[r2SCAN+rVV10] lithium platinum chloride (LiPtCl4) (C2/c): E_hull = 68 meV atom⁻¹, cohesive energy = 3.28 eV per atom, ρ = 4.48 g/cc, ΔHf (incl. SOC) = -1.114 eV per atom
[r2SCAN meta-GGA] calcium chromium nitride (Ca3CrN3) (Cmcm), at T = 600 K: frequency at which the normalised accumulated lattice thermal conductivity reaches 50% = 75 cm-1, frequency at which the normalised accumulated lattice thermal conductivity reaches 90% = 217 cm-1
[r2SCAN meta-GGA] ordered Rb0.8Na0.2H (R-3m): electron density-of-states effective mass = 1.3 m_e, effective conduction band density of states (300 K) = 3.8e+19 per cm³, energy separation between the two lowest conduction bands = 0.24 eV, mh = 1.9 m_e, effective hole mass for density of states calculations = 3.8 m_e, VB effective density of states at room temperature = 1.8e+20 per cm³
[rVV10] AuN2Te (P-1): calculated band gap Eg = 0.92 eV
[r2SCAN meta-GGA] intermetallic MoNi14Al (P4/mmm): abs(CQ) for Al = 0.483 MHz, highest ν_NQR(Al) = 0.145 MHz
[r2SCAN with HSE06 band edges] indium tin oxide (In2SnO5) (Cmcm), substitutional Al impurity at the Sn site (remark: further charges may be stable): (+1/0) thermodynamic transition level above the valence band edge = 1.22 eV, (+1/0) thermodynamic transition level below the conduction band edge = 1.70 eV, (0/-1) thermodynamic transition level above the valence band edge = 1.41 eV, (0/-1) thermodynamic transition level below the conduction band edge = 1.51 eV
[r2SCAN meta-GGA] Ag2S4SiSr (I222): bulk modulus = 51 GPa
[r2SCAN meta-GGA] intermetallic Ca5Mg4 (C2/m): bulk modulus = 24 GPa